Computed values

We ran DFT-r2SCAN on Sr2NbWN5 (Cmc2_1, orthorhombic) and found that its unit-cell volume (Z = 4) is 542.9 Å³.

When HfWSi4 (Amm2, orthorhombic) is calculated with DFT-PBEsol, the unit-cell volume (Z = 2) is 178.5 Å³.

When Cs2Tl2V2O7 (P3m1, trigonal) is calculated with DFT-r2SCAN, the unit-cell volume (Z = 1) is 263.2 Å³.

We ran optB88-vdW on α-Sn (Fd-3m) and found that its unit-cell volume is 291.7 Å³, its number of atoms in the cell is 8 and its volume per atom is 36.46 Å³.